Computed values

According to DFT (r2SCAN), Ir$_2$Rh$_6$Mo [C2/m, No. 12] has an avg. Bader charge (Mo) of 1.11 e, an avg. Bader charge (Rh) of -0.07 e and an avg. Bader charge (Ir) of -0.34 e. According to DFT (r2SCAN), AlNi$_2$La [Pmmn, No. 59] has an avg. Bader charge (La) of 1.37 e, an avg. Bader charge (Ni) of -1.38 e and an avg. Bader charge (Al) of 1.39 e. According to DFT (r2SCAN), Ga$_3$MnTi$_6$ [P2$_1$/m, No. 11] has an avg. Bader charge (Ti) of 0.91 e, an avg. Bader charge (Mn) of -1.56 e and an avg. Bader charge (Ga) of -1.30 e. According to DFT (r2SCAN), AuLaBa$_2$O$_6$ [Fm$\bar{3}$m, No. 225] has an avg. Bader charge (Ba) of 1.60 e, an avg. Bader charge (La) of 2.07 e, an avg. Bader charge (Au) of 1.72 e and an avg. Bader charge (O) of -1.16 e. At the DFT (r2SCAN) level, Rh$_2$Zr [Pnma, No. 62] shows an avg. Bader charge (Zr) of 1.70 e and an avg. Bader charge (Rh) of -0.85 e. At the r2SCAN+rVV10 level, Ba$_4$Te$_3$ [R$\bar{3}$m, No. 166] shows an avg. Bader charge (Ba) of 1.20 e and an avg. Bader charge (Te) of -1.46 e. According to r2SCAN+U, Ce6NbO12 [R-3] has an avg. Bader charge (Ce) of 2.19 e, an avg. Bader charge (Nb) of 2.86 e and an avg. Bader charge (O) of -1.33 e. According to DFT (r2SCAN), Ni3Sn-type InSc$_3$ has an avg. Bader charge (In) of -2.51 e. At the DFT (r2SCAN) level, SnSc$_3$ [Pmmn, No. 59] shows an avg. Bader charge (Sc) of 0.78 e and an avg. Bader charge (Sn) of -2.32 e. At the DFT (r2SCAN) level, AgPd$_2$La$_2$ [P4/mbm, No. 127] shows an avg. Bader charge (La) of 1.47 e, an avg. Bader charge (Pd) of -1.14 e and an avg. Bader charge (Ag) of -0.65 e. At the DFT (r2SCAN) level, Ga$_4$Pt$_3$NiCa$_2$ [P$\bar{4}$m2, No. 115] shows an avg. Bader charge (Ca) of 1.46 e, an avg. Bader charge (Ni) of -0.24 e, an avg. Bader charge (Pt) of -1.43 e and an avg. Bader charge (Ga) of 0.40 e. According to DFT (r2SCAN), Zr6Co5Rh [Cmmm] has an avg. Bader charge (Zr) of 1.39 e, an avg. Bader charge (Co) of -1.28 e and an avg. Bader charge (Rh) of -1.91 e.